Calculated properties

DFT-PBEsol gives Ba3P2O8 [R-3m] a cell volume V (hexagonal axes) of 569.7 Å³ and a number of formula units Z of 3.
DFT-r2SCAN gives K2TlVSe4 (potassium thallium vanadium selenide) [I-42m] a cell volume V (16 atoms) of 489.8 Å³.
DFT-r2SCAN gives intermetallic MgHf3Mo [P4/nmm] a cell volume V (Z = 2) of 208.3 Å³.
DFT-r2SCAN gives TiO(SO4) [C2/c] a cell volume V of 670.9 Å³ and a number of formula units Z of 8.
DFT-r2SCAN gives RbTaTeO6 [Imma] a cell volume V of 543.6 Å³ and a number of atoms in the cell of 36.
DFT-r2SCAN gives ordered Sr0.5Ca0.5B2C2 [P4/mcc] a cell volume V of 225.9 Å³, a number of atoms in the cell of 20 and a volume per atom of 11.29 Å³.
r2SCAN+SOC predicts that Sc4InSnC2 (scandium indium tin carbide) [P-6m2] has a cell volume V of 147.0 Å³ and a number of atoms in the cell of 8.
DFT-r2SCAN gives AgTeO3 [P21/c] a cell volume V (40 atoms) of 550.0 Å³ and a volume per atom of 13.75 Å³.